{"formula": "CdZn2O3", "sg": "Cc", "xc": "HSE", "complexity factor of the electrons in HSE06": 1, "electron mass in HSE06, in the lightest direction [mₑ]": 0.22, "electron mass in HSE06, in the heaviest direction [mₑ]": 0.22, "assured complexity factor of the electrons in HSE06": 1, "assured density-of-states mass of the electrons in HSE06 [mₑ]": 0.21, "least vertical distance from the electrons' band to the next, near its edge, in HSE06, up to 5 eV [eV]": 4.69}
{"formula": "Ga4GeSb2Te", "sg": "I-42m", "xc": "HSE", "complexity factor of the electrons in HSE06": 1.1, "electron mass in HSE06, in the lightest direction [mₑ]": 0.08, "electron mass in HSE06, in the heaviest direction [mₑ]": 0.09, "least vertical distance from the electrons' band to the next, near its edge, in HSE06 [eV]": 0.44, "assured complexity factor of the electrons in HSE06": 0.9, "assured density-of-states mass of the electrons in HSE06 [mₑ]": 0.05}
{"formula": "lutetium zinc gallium oxide (LuZnGaO4)", "sg": "R3m", "xc": "HSE", "complexity factor of the electrons in HSE06": 1, "electron mass in HSE06, in the lightest direction [mₑ]": 0.34, "electron mass in HSE06, in the heaviest direction [mₑ]": 0.37, "least vertical distance from the electrons' band to the next, near its edge, in HSE06 [eV]": 2.64, "assured complexity factor of the electrons in HSE06": 1, "assured density-of-states mass of the electrons in HSE06 [mₑ]": 0.34}
{"formula": "silver cadmium chloride (AgCd3Cl8)", "sg": "C2/m", "xc": "HSE", "remark": "without spin-orbit coupling", "complexity factor of the electrons in HSE06": 1, "electron mass in HSE06, in the lightest direction [mₑ]": 1.21, "electron mass in HSE06, in the heaviest direction [mₑ]": 9.37, "assured complexity factor of the electrons in HSE06": 1, "assured density-of-states mass of the electrons in HSE06 [mₑ]": 1.78, "least vertical distance from the electrons' band to the next, near its edge, in HSE06, up to 5 eV [eV]": 4.15}
{"formula": "In2SeS2", "sg": "R-3m", "xc": "HSE", "complexity factor of the electrons in HSE06": 3.2, "electron mass in HSE06, in the lightest direction [mₑ]": 0.24, "electron mass in HSE06, in the heaviest direction [mₑ]": 0.33, "least vertical distance from the electrons' band to the next, near its edge, in HSE06 [eV]": 2.96, "assured complexity factor of the electrons in HSE06": 3.2, "assured density-of-states mass of the electrons in HSE06 [mₑ]": 0.57}
{"formula": "Y2Zr2O7", "sg": "Fd-3m", "xc": "HSE", "complexity factor of the electrons in HSE06": 0.9, "electron mass in HSE06, in the lightest direction [mₑ]": 0.77, "electron mass in HSE06, in the heaviest direction [mₑ]": 0.77, "least vertical distance from the electrons' band to the next, near its edge, in HSE06 [eV]": 1.93, "assured complexity factor of the electrons in HSE06": 0.9, "assured density-of-states mass of the electrons in HSE06 [mₑ]": 0.73}